Formula  Space group  Theory  abs(m_spin) on Np (SOC) [μ_B]  abs(m_spin) on Ir (SOC) [μ_B]
Ir1 Np1 O6 Sr1  #163  r2SCAN  1.00  0.40